a-N<sub>40</sub>O<sub>20</sub>Si<sub>40</sub>, Pb<sub>Si</sub> center, site average; HSE06 (remark: this method missed its lab check in oxides; a learned potential made the glass; only 3 of 6 sites gave a value); E<sub>t</sub> − E<sub>V</sub>, vertical transition -2 → -1 1.16 eV; unrelaxed charge transition level, energy below E<sub>CBM</sub>, -2 → -1 in the -2 geometry 3.49 eV
a-Al<sub>20</sub>La<sub>20</sub>O<sub>60</sub>, W<sub>Al</sub> center, site average; HSE06 (remark: this method missed its lab check; a learned potential made the glass); E<sub>t</sub> − E<sub>V</sub>, vertical transition +1 → +2 1.53 eV; unrelaxed charge transition level, energy below E<sub>CBM</sub>, +1 → +2 in the +1 geometry 3.73 eV; E<sub>t</sub> − E<sub>V</sub>, vertical transition +1 → 0 5.10 eV; unrelaxed charge transition level, energy below E<sub>CBM</sub>, +1 → 0 in the +1 geometry 0.17 eV; E<sub>t</sub> − E<sub>V</sub>, vertical transition 0 → +1 2.15 eV; unrelaxed charge transition level, energy below E<sub>CBM</sub>, 0 → +1 in the 0 geometry 3.12 eV
a-Ga<sub>40</sub>O<sub>60</sub>, V<sub>Ga</sub> center, site average; HSE06 (remark: this method missed its lab check; a learned potential made the glass; only 3 of 6 sites gave a value); E<sub>t</sub> − E<sub>V</sub>, vertical transition -3 → -2 0.70 eV; unrelaxed charge transition level, energy below E<sub>CBM</sub>, -3 → -2 in the -3 geometry 3.04 eV
a-Al<sub>25</sub>Hf<sub>12.5</sub>O<sub>62.5</sub>, C<sub>i</sub> center, site average; HSE06 (remark: this method missed its lab check; a learned potential made the glass); E<sub>t</sub> − E<sub>V</sub>, vertical transition +1 → +2 1.67 eV; unrelaxed charge transition level, energy below E<sub>CBM</sub>, +1 → +2 in the +1 geometry 4.06 eV; E<sub>t</sub> − E<sub>V</sub>, vertical transition +1 → 0 5.40 eV; unrelaxed charge transition level, energy below E<sub>CBM</sub>, +1 → 0 in the +1 geometry 0.33 eV; E<sub>t</sub> − E<sub>V</sub>, vertical transition 0 → +1 1.43 eV; unrelaxed charge transition level, energy below E<sub>CBM</sub>, 0 → +1 in the 0 geometry 4.30 eV
amorphous Al2O3, interstitial C, mean over sites; HSE06 (remark: this method missed its lab check; a learned potential made the glass); E<sub>t</sub> − E<sub>V</sub>, vertical transition +3 → +2 3.75 eV; unrelaxed charge transition level, energy below E<sub>CBM</sub>, +3 → +2 in the +3 geometry 1.71 eV; E<sub>t</sub> − E<sub>V</sub>, vertical transition +2 → +1 5.14 eV; unrelaxed charge transition level, energy below E<sub>CBM</sub>, +2 → +1 in the +2 geometry 0.40 eV; E<sub>t</sub> − E<sub>V</sub>, vertical transition +1 → +2 1.31 eV; unrelaxed charge transition level, energy below E<sub>CBM</sub>, +1 → +2 in the +1 geometry 4.15 eV
amorphous GeO2, W on Ge's site, mean over sites; HSE06 (remark: this method missed its lab check; a learned potential made the glass); E<sub>t</sub> − E<sub>V</sub>, vertical transition -1 → 0 3.52 eV; unrelaxed charge transition level, energy below E<sub>CBM</sub>, -1 → 0 in the -1 geometry 1.69 eV
a-O<sub>66.67</sub>Si<sub>33.33</sub>, Cd<sub>Si</sub> center, site average; HSE06 (remark: this method missed its lab check; a learned potential made the glass; HSE06 spreads holes too much in silica; often inside a band); E<sub>t</sub> − E<sub>V</sub>, vertical transition 0 → -1 7.77 eV; unrelaxed charge transition level, energy below E<sub>CBM</sub>, 0 → -1 in the 0 geometry -0.28 eV
a-O<sub>66.67</sub>Ti<sub>33.33</sub>, Ir<sub>Ti</sub> center, site average; HSE06 (remark: this method missed its lab check; a learned potential made the glass); E<sub>t</sub> − E<sub>V</sub>, vertical transition -1 → 0 1.56 eV; unrelaxed charge transition level, energy below E<sub>CBM</sub>, -1 → 0 in the -1 geometry 2.69 eV; E<sub>t</sub> − E<sub>V</sub>, vertical transition -2 → -1 2.20 eV; unrelaxed charge transition level, energy below E<sub>CBM</sub>, -2 → -1 in the -2 geometry 2.04 eV; E<sub>t</sub> − E<sub>V</sub>, vertical transition -3 → -2 2.49 eV; unrelaxed charge transition level, energy below E<sub>CBM</sub>, -3 → -2 in the -3 geometry 1.74 eV